DFT results

crystal & space group & system & functional & remark & E$_f$ [eV per atom] & experiment \\
\hline
Tm$_2$NbCo$_2$ & No. 71 & - & DFT (r2SCAN) & - & -0.1 & - \\
RaInO$_6$I & No. 149 & - & GAM & - & -1.2 & - \\
Zr$_2$NbIn & No. 123 & - & DFT (r2SCAN) & - & -0.2 & - \\
Fe$_2$NiPtGe$_8$ & No. 71 & - & hybrid DFT (HSE06) & doubtful: it includes the strain energy of another functional's geometry & 0.1 & - \\
In$_2$Ga$_2$AsPSb$_2$ & No. 3 & 2/2 superlattice & DFT (r2SCAN) & - & -0.3 & - \\
barite-type lead sulfate & - & - & HSEsol & - & -1.6 & formation enthalpy -219.5 kcal/mol (single crystal, 298 K) \\
BaSr2F6 & I4/mmm & - & DFT (r2SCAN) & - & -4.2 & - \\
Zr$_2$RuOs & No. 225 & - & DFT (r2SCAN) & - & -0.7 & - \\
CsDyZnTe$_3$ & No. 63 & - & B3LYP & - & -1.3 & - \\
VSnS$_2$Se$_2$ & No. 164 & - & DFT (LDA) & doubtful: it includes the strain energy of another functional's geometry & -0.5 & - \\
NbN (niobium nitride) & No. 109 & - & DFT (r2SCAN) & - & -1.3 & NbN (ε, hexagonal, P63/mmc): formation enthalpy -234 kJ/mol \\
Na2GaF5 & P4/mmm & - & DFT (PBEsol) & - & -2.6 & - \\
Be$_2$SiSe$_4$ & No. 82 & - & DFT (r2SCAN) & - & -0.7 & - \\
TiTa2C2 & Immm & - & SCAN+rVV10 & - & -0.7 & - \\
Pb$_{0.486}$Ca$_{0.514}$Te & No. 225 & randomly substituted solid solution & r2SCAN+rVV10 & - & -1.2 & - \\
C14H17N3 & P-1 & - & r2SCAN+rVV10 & - & 0.0 & - \\
Hf$_2$Sn & No. 139 & - & DFT (r2SCAN) & - & -0.3 & - \\
Cu$_3$Ni$_3$Sn$_2$ & No. 187 & 1/1 superlattice & DFT (PBEsol) & - & -0.1 & - \\
TiPtSi & Pnma & - & rev-vdW-DF2 & doubtful: it includes the strain energy of another functional's geometry & -1.0 & - \\
Au2InAlTe4 & I-4 & - & DFT (PBEsol) & - & -0.2 & - \\
ordered BaSe$_{0.25}$S$_{0.75}$ & No. 65 & - & r2SCAN+rVV10 & - & -2.4 & - \\
Li$_6$O$_2$Te & No. 62 & - & DFT (r2SCAN) & - & -1.7 & - \\
LaRhSn$_2$ & No. 63 & - & DFT (r2SCAN) & - & -0.8 & - \\
PaU2O8 & Pmma & - & DFT (r2SCAN) & - & -3.5 & - \\